DFT results

Q: What does HSE06 give for Mn2FeCo3Si6 [C2/m]?
A: The conventional cell volume is 243.1 Å³ and the number of atoms in the cell is 24.

Task: estimate the optPBE-vdW result for InGaTe2I2 [P1].
Answer: conventional cell volume (6 atoms) 238.2 Å³ and volume per atom 39.69 Å³

Task: estimate the PBE result for SrTiO3 [P4mm].
Answer: conventional cell volume 61.88 Å³, number of formula units Z 1 and volume per atom 12.38 Å³

Q: What does r2SCAN give for SrSbO2Te [Cmcm]?
A: The conventional cell volume is 456.4 Å³, the number of formula units Z is 4 and the volume per atom is 22.82 Å³.

Task: estimate the SevenNet-l3i5 (machine-learned potential) result for ScGaAl2O6 [R3].
Answer: conventional cell volume (hexagonal axes, Z = 3) 295.3 Å³

Task: estimate the r2SCAN+rVV10 result for WSb2F [P-1].
Answer: conventional cell volume (Z = 20) 1810 Å³

Task: estimate the r2SCAN result for CsRb2InF6 [C2/c].
Answer: conventional cell volume (40 atoms) 892.0 Å³

Q: What does PBEsol give for Mg2N2S [C2/m]?
A: The conventional cell volume (Z = 2) is 134.2 Å³.

Q: What does MACE-MPA-0 (machine-learned potential) give for Tl6TaNbSe8 [P-43m]?
A: The conventional cell volume is 498.0 Å³ and the number of formula units Z is 1.

Task: estimate the r2SCAN result for CaCoN3 [C2/m].
Answer: conventional cell volume (20 atoms) 294.4 Å³

Task: estimate the r2SCAN result for La3RhZn3SnGe [P-6].
Answer: conventional cell volume (Z = 1) 207.1 Å³

Q: What does r2SCAN give for Rb2K2OsO4 [C2/m]?
A: The conventional cell volume (18 atoms) is 361.1 Å³.

Q: What does LDA give for TaNb3As2Bi2 [Pmm2]?
A: The conventional cell volume is 157.0 Å³, the number of atoms in the cell is 8 and the volume per atom is 19.63 Å³.

Task: estimate the r2SCAN result for TlLuZr2O6 [R-3].
Answer: conventional cell volume (hexagonal axes) 558.6 Å³, number of formula units Z 3 and volume per atom 18.62 Å³

Task: estimate the rVV10 result for Pt2ZrTiS4Se4 [C2/m].
Answer: conventional cell volume 521.3 Å³ and number of formula units Z 2

Task: estimate the PBEsol result for MoPt2-type CrNi2.
Answer: conventional cell volume 62.88 Å³, number of formula units Z 2 and volume per atom 10.48 Å³